Simulation summary

crystal & symmetry & functional & result \\
\hline
LaRhSi2 & Cmcm & DFT (PBEsol) & clean-limit coherence length 143 nm; λ × mean-squared phonon energy 300 meV²; superconducting gap anisotropy on the Fermi surface 25 %; London magnetic penetration depth of the defect-free crystal 56 nm; ω$_{ln}$ 15.9 meV \\
Zr3TcH8 & Pm-3m & DFT (PBEsol) & clean-limit coherence length 904 nm; λ × mean-squared phonon energy 1868 meV²; London magnetic penetration depth of the defect-free crystal 63 nm; ω$_{ln}$ 25.3 meV \\
NiAs-type AlAs & - & DFT (PBEsol) & clean-limit coherence length 1675 nm; λ × mean-squared phonon energy 196 meV²; London magnetic penetration depth of the defect-free crystal 59 nm; ω$_{ln}$ 16.6 meV \\
lanthanum rhodium phosphide (LaRh$_{2}$P$_{2}$) & P4/nmm, no. 129 & DFT (PBEsol) & clean-limit coherence length 95 nm; λ × mean-squared phonon energy 345 meV²; superconducting gap anisotropy on the Fermi surface 30 %; London magnetic penetration depth of the defect-free crystal 79 nm; ω$_{ln}$ 19.3 meV \\
L10 TiGa & - & DFT (PBEsol) & clean-limit coherence length 4571 nm; λ × mean-squared phonon energy 193 meV²; London magnetic penetration depth of the defect-free crystal 46 nm; ω$_{ln}$ 20.2 meV \\